CaMg₃O₄ [Cmmm] by DFT-r2SCAN -> vibrational free energy (50 K) 67 meV/atom, vibrational free energy (100 K) 66 meV/atom, vibrational free energy (200 K) 60 meV/atom, vibrational free energy (298 K) 48 meV/atom, vibrational free energy (600 K) -28 meV/atom, vibrational free energy (1000 K) -185 meV/atom
K2MnCl6 [Fm-3m] by r²SCAN+U -> vibrational free energy (50 K) 27 meV/atom, vibrational free energy (100 K) 21 meV/atom, vibrational free energy (200 K) -3 meV/atom, vibrational free energy (298 K) -39 meV/atom, vibrational free energy (600 K) -190 meV/atom, vibrational free energy (1000 K) -450 meV/atom
AgIn₅Te₈ [P4̄2m] by r²SCAN+rVV10 -> vibrational free energy (50 K) 17 meV/atom, vibrational free energy (100 K) 9 meV/atom, vibrational free energy (200 K) -23 meV/atom, vibrational free energy (298 K) -66 meV/atom, vibrational free energy (600 K) -242 meV/atom, vibrational free energy (1000 K) -536 meV/atom
Sr₂Bi₂O₂Te₃ [C2/m] by r²SCAN+rVV10 -> vibrational free energy (50 K) 27 meV/atom, vibrational free energy (100 K) 20 meV/atom, vibrational free energy (200 K) -6 meV/atom, vibrational free energy (298 K) -43 meV/atom, vibrational free energy (600 K) -198 meV/atom, vibrational free energy (1000 K) -464 meV/atom
Ho₂CuGe₄O₁₂ [P1̄] by DFT-r2SCAN -> vibrational free energy (50 K) 72 meV/atom, vibrational free energy (100 K) 70 meV/atom, vibrational free energy (200 K) 60 meV/atom, vibrational free energy (298 K) 43 meV/atom, vibrational free energy (600 K) -44 meV/atom, vibrational free energy (1000 K) -214 meV/atom
GdCoGa₂ [Cmmm] by DFT-r2SCAN -> vibrational free energy (50 K) 27 meV/atom, vibrational free energy (100 K) 22 meV/atom, vibrational free energy (200 K) 1 meV/atom, vibrational free energy (298 K) -32 meV/atom, vibrational free energy (600 K) -176 meV/atom, vibrational free energy (1000 K) -427 meV/atom
LiTbO₂ [Pnma] by DFT-r2SCAN -> vibrational free energy (50 K) 62 meV/atom, vibrational free energy (100 K) 60 meV/atom, vibrational free energy (200 K) 51 meV/atom, vibrational free energy (298 K) 34 meV/atom, vibrational free energy (600 K) -54 meV/atom, vibrational free energy (1000 K) -228 meV/atom
Cu2ZnIn2S5 [Cm] by DFT-r2SCAN -> vibrational free energy (50 K) 35 meV/atom, vibrational free energy (100 K) 31 meV/atom, vibrational free energy (200 K) 12 meV/atom, vibrational free energy (298 K) -17 meV/atom, vibrational free energy (600 K) -147 meV/atom, vibrational free energy (1000 K) -380 meV/atom
AgScP₂Se₆ [P3̄1c] by r²SCAN+rVV10 -> vibrational free energy (50 K) 33 meV/atom, vibrational free energy (100 K) 27 meV/atom, vibrational free energy (200 K) 4 meV/atom, vibrational free energy (298 K) -29 meV/atom, vibrational free energy (600 K) -173 meV/atom, vibrational free energy (1000 K) -423 meV/atom
tsumoite (BiTe) by r²SCAN+rVV10 -> vibrational free energy (50 K) 13 meV/atom, vibrational free energy (100 K) 3 meV/atom, vibrational free energy (200 K) -33 meV/atom, vibrational free energy (298 K) -80 meV/atom, vibrational free energy (600 K) -271 meV/atom, vibrational free energy (1000 K) -584 meV/atom
HfNiSi [F-43m] by DFT-r2SCAN -> vibrational free energy (50 K) 42 meV/atom, vibrational free energy (100 K) 40 meV/atom, vibrational free energy (200 K) 26 meV/atom, vibrational free energy (298 K) 4 meV/atom, vibrational free energy (600 K) -108 meV/atom, vibrational free energy (1000 K) -314 meV/atom
Ba₂AsP [Cm] by r²SCAN+rVV10 -> vibrational free energy (50 K) 22 meV/atom, vibrational free energy (100 K) 16 meV/atom, vibrational free energy (200 K) -11 meV/atom, vibrational free energy (298 K) -49 meV/atom, vibrational free energy (600 K) -210 meV/atom, vibrational free energy (1000 K) -482 meV/atom